DFT (r2SCAN) run on AcOsSi₂ (space group P2₁/m) finished: energy above hull = 0.0 meV/atom, cohesive energy = 5.91 eV/atom, states at Fermi level = 0.39 per eV per atom, unenhanced Sommerfeld coefficient = 3.72 mJ/(mol K²), density = 9.62 g/cm³, formation energy with spin-orbit coupling = -0.661 eV/atom
PBEsol+DMFT run on paramontroseite VO₂, biaxially strained by +1.2% in the (010) plane finished: electronic heat capacity coefficient γ = 28.494 mJ/(mol K²)
DFT (r2SCAN) run on BaZn₂GaGe (space group I4mm) finished: energy above hull = 11 meV/atom, cohesive energy = 2.77 eV/atom, states at Fermi level = 0.33 per eV per atom, unenhanced Sommerfeld coefficient = 3.85 mJ/(mol K²), density = 6.29 g/cm³
DFT (r2SCAN) run on Ti₃PtGa₂ (space group P4/mmm) finished: energy above hull = 19 meV/atom, cohesive energy = 4.92 eV/atom, states at Fermi level = 0.46 per eV per atom, unenhanced Sommerfeld coefficient = 6.48 mJ/(mol K²), density = 8.54 g/cm³, formation energy with spin-orbit coupling = -0.681 eV/atom
PBEsol+DMFT run on WIr, slab cut parallel to the (110) plane, ≈8-Å-thick layer, film plane {100} in the underlying cubic frame, outermost Ir exchanged for Co finished: electronic heat capacity coefficient γ = 8.716 mJ/(mol K²)
DFT (r2SCAN) run on CuRh(SO₄)₂ (space group C2/m) finished: energy above hull = 40 meV/atom, cohesive energy = 4.30 eV/atom, states at Fermi level = 0.09 per eV per atom, unenhanced Sommerfeld coefficient = 2.4 mJ/(mol K²), density = 4.31 g/cm³
r2SCAN+rVV10 run on La₃Pt₃Bi₄ (space group I-43d) finished: isochoric heat capacity (50 K) = 157 J/(mol K), isochoric heat capacity (100 K) = 219 J/(mol K), isochoric heat capacity (200 K) = 241 J/(mol K), isochoric heat capacity (298 K) = 246 J/(mol K), isochoric heat capacity (600 K) = 248 J/(mol K), isochoric heat capacity (1000 K) = 249 J/(mol K)
PBEsol+DMFT run on Zr2V2B3 (space group C2/m) finished: electronic heat capacity coefficient γ = 10.815 mJ/(mol K²)
DFT (r2SCAN) run on SrCu₂Ga₂ (space group P4/nmm) finished: energy above hull = 51 meV/atom, cohesive energy = 3.36 eV/atom, states at Fermi level = 0.47 per eV per atom, unenhanced Sommerfeld coefficient = 5.50 mJ/(mol K²), density = 6.27 g/cm³
DFT (r2SCAN) run on V2Ni3Si (space group R-3m) finished: energy above hull = 0.0 meV/atom, cohesive energy = 5.09 eV/atom, states at Fermi level = 0.95 per eV per atom, unenhanced Sommerfeld coefficient = 13.38 mJ/(mol K²), density = 7.21 g/cm³
DFT (r2SCAN) run on InGaWO6 (space group P-31c) finished: isochoric heat capacity (50 K) = 25.2 J/(mol K), isochoric heat capacity (100 K) = 66.6 J/(mol K), isochoric heat capacity (200 K) = 130.5 J/(mol K), isochoric heat capacity (298 K) = 167.4 J/(mol K), isochoric heat capacity (600 K) = 207.0 J/(mol K), isochoric heat capacity (1000 K) = 217.8 J/(mol K)
DFT (r2SCAN) run on BaRh₂SnP (space group I4mm) finished: energy above hull = 0.0 meV/atom, cohesive energy = 4.84 eV/atom, states at Fermi level = 0.40 per eV per atom, unenhanced Sommerfeld coefficient = 4.75 mJ/(mol K²), density = 7.22 g/cm³, formation energy with spin-orbit coupling = -0.921 eV/atom
DFT (r2SCAN) run on Pd₃Zn₃Si (space group R-3m) finished: energy above hull = 101 meV/atom, cohesive energy = 3.46 eV/atom, states at Fermi level = 0.32 per eV per atom, unenhanced Sommerfeld coefficient = 5.25 mJ/(mol K²), density = 8.51 g/cm³
DFT (r2SCAN) run on ZrIn₂Al (space group I-4m2) finished: energy above hull = 74 meV/atom, cohesive energy = 3.85 eV/atom, states at Fermi level = 0.33 per eV per atom, unenhanced Sommerfeld coefficient = 3.08 mJ/(mol K²), density = 6.95 g/cm³
DFT (r2SCAN) run on WMo2 (space group Fmmm) finished: energy above hull = 6 meV/atom, cohesive energy = 6.41 eV/atom, states at Fermi level = 0.48 per eV per atom, unenhanced Sommerfeld coefficient = 3.39 mJ/(mol K²), density = 13.21 g/cm³, formation energy with spin-orbit coupling = 0.006 eV/atom
DFT (r2SCAN) run on YGeSe (space group I4/mmm) finished: energy above hull = 120 meV/atom, cohesive energy = 4.86 eV/atom, states at Fermi level = 0.33 per eV per atom, unenhanced Sommerfeld coefficient = 2.34 mJ/(mol K²), density = 5.88 g/cm³
r2SCAN+U+rVV10 run on CuIBr (space group P2₁/c) finished: energy above hull = 58 meV/atom, states at Fermi level = 0.64 per eV per atom, unenhanced Sommerfeld coefficient = 4.56 mJ/(mol K²), density = 5.12 g/cm³, formation energy with spin-orbit coupling = -0.297 eV/atom
DFT (r2SCAN) run on Sc₃BiAsO (space group P2₁/m) finished: energy above hull = 98 meV/atom, cohesive energy = 5.15 eV/atom, states at Fermi level = 0.42 per eV per atom, unenhanced Sommerfeld coefficient = 6.00 mJ/(mol K²), density = 5.47 g/cm³, formation energy with spin-orbit coupling = -1.798 eV/atom
PBEsol+DMFT run on TiAg₃ (space group P6₃/mmc) finished: electronic heat capacity coefficient γ = 21.800 mJ/(mol K²)
r2SCAN+rVV10 run on PbSe₃ (space group P2₁/m) finished: isochoric heat capacity (50 K) = 56.0 J/(mol K), isochoric heat capacity (100 K) = 80.0 J/(mol K), isochoric heat capacity (200 K) = 92.8 J/(mol K), isochoric heat capacity (298 K) = 96.4 J/(mol K), isochoric heat capacity (600 K) = 98.8 J/(mol K), isochoric heat capacity (1000 K) = 99.6 J/(mol K)
r2SCAN+rVV10 run on Sr₂Pt (space group C2/m) finished: energy above hull = 28 meV/atom, cohesive energy = 3.98 eV/atom, states at Fermi level = 0.45 per eV per atom, unenhanced Sommerfeld coefficient = 3.18 mJ/(mol K²), density = 5.86 g/cm³, formation energy with spin-orbit coupling = -0.605 eV/atom
PBEsol+DMFT run on Mg2RuCu (space group P4/mmm), +3% biaxial strain in the (110) plane finished: electronic heat capacity coefficient γ = 5.508 mJ/(mol K²)
DFT (r2SCAN) run on Os₃Sn₇ (space group Im-3m) finished: energy above hull = 52 meV/atom, cohesive energy = 4.67 eV/atom, states at Fermi level = 0.56 per eV per atom, unenhanced Sommerfeld coefficient = 13.2 mJ/(mol K²), density = 11.1 g/cm³, formation energy with spin-orbit coupling = 0.068 eV/atom
r2SCAN+rVV10 run on LaZrTe₃ (space group C2/m) finished: energy above hull = 64 meV/atom, cohesive energy = 4.96 eV/atom, states at Fermi level = 0.26 per eV per atom, unenhanced Sommerfeld coefficient = 3.05 mJ/(mol K²), density = 6.54 g/cm³, formation energy with spin-orbit coupling = -1.411 eV/atom